{"compound": "Ba3TeO6", "space_group": "R-3", "method": "DFT (r2SCAN)", "∂E_g/∂p [meV/GPa]": 82.6, "calculated volume deformation potential of the band gap a_V [eV]": -8.00, "calculated direct-gap volume deformation potential a_V [eV]": -5.55, "bulk modulus [GPa]": 96.8}
{"compound": "monoclinic Rb2BeO2", "space_group": "C2/m, #12", "method": "DFT (r2SCAN)", "∂E_g/∂p [meV/GPa]": 148, "calculated volume deformation potential of the band gap a_V [eV]": -3.58, "calculated direct-gap volume deformation potential a_V [eV]": -3.88, "bulk modulus [GPa]": 24.3}
{"compound": "tetragonal Ru2Si3", "method": "DFT (r2SCAN)", "∂E_g/∂p [meV/GPa]": 0.1, "calculated volume deformation potential of the band gap a_V [eV]": -0.03, "calculated direct-gap volume deformation potential a_V [eV]": -0.03, "bulk modulus [GPa]": 216}
{"compound": "Sr2VF7", "space_group": "P21/c", "method": "r²SCAN+U", "∂E_g/∂p [meV/GPa]": 4.9, "calculated volume deformation potential of the band gap a_V [eV]": -0.39, "calculated direct-gap volume deformation potential a_V [eV]": -0.50, "logarithmic volume derivative of the magnetic moment": 0.03, "bulk modulus [GPa]": 80.4}
{"compound": "triclinic C10H13NaO9", "space_group": "P-1, #2", "method": "r²SCAN+rVV10", "∂E_g/∂p [meV/GPa]": 15.4, "calculated volume deformation potential of the band gap a_V [eV]": -0.22, "calculated direct-gap volume deformation potential a_V [eV]": -0.23, "bulk modulus [GPa]": 14.3}
{"compound": "tetragonal AgAlSnS4", "space_group": "I-4, #82", "method": "DFT (r2SCAN)", "∂E_g/∂p [meV/GPa]": 80.8, "calculated volume deformation potential of the band gap a_V [eV]": -2.87, "calculated direct-gap volume deformation potential a_V [eV]": -0.95, "bulk modulus [GPa]": 35.5}
{"compound": "triclinic Bi6Ti3WO18", "space_group": "P1, #1", "method": "DFT (r2SCAN)", "∂E_g/∂p [meV/GPa]": -79.9, "calculated volume deformation potential of the band gap a_V [eV]": 5.75, "calculated direct-gap volume deformation potential a_V [eV]": 4.58, "bulk modulus [GPa]": 72.0}
{"compound": "monoclinic NaH2AsO4·H2O", "space_group": "P2_1/m, #11", "method": "r²SCAN+rVV10", "∂E_g/∂p [meV/GPa]": 65.9, "calculated volume deformation potential of the band gap a_V [eV]": -2.31, "calculated direct-gap volume deformation potential a_V [eV]": -2.81, "bulk modulus [GPa]": 35.1}
{"compound": "monoclinic C12H8CaN2O6", "space_group": "P2_1/c, #14", "method": "r²SCAN+rVV10", "∂E_g/∂p [meV/GPa]": -36.7, "calculated volume deformation potential of the band gap a_V [eV]": 0.82, "calculated direct-gap volume deformation potential a_V [eV]": 0.82, "bulk modulus [GPa]": 22.4}
{"compound": "monoclinic C12H9N2O5PV", "space_group": "P2_1/m, #11", "method": "r²SCAN+rVV10", "∂E_g/∂p [meV/GPa]": 24.0, "calculated volume deformation potential of the band gap a_V [eV]": -0.56, "calculated direct-gap volume deformation potential a_V [eV]": -0.56, "bulk modulus [GPa]": 23.6}
{"compound": "monoclinic C3H5N5O", "space_group": "P2_1/c, #14", "method": "r²SCAN+rVV10", "∂E_g/∂p [meV/GPa]": -79.9, "calculated volume deformation potential of the band gap a_V [eV]": 1.50, "calculated direct-gap volume deformation potential a_V [eV]": 1.50, "bulk modulus [GPa]": 18.8}
{"compound": "alpha-LiAlO2", "space_group": "R-3m", "method": "DFT (r2SCAN)", "∂E_g/∂p [meV/GPa]": 70.5, "calculated volume deformation potential of the band gap a_V [eV]": -10.6, "calculated direct-gap volume deformation potential a_V [eV]": -11.0, "bulk modulus [GPa]": 150}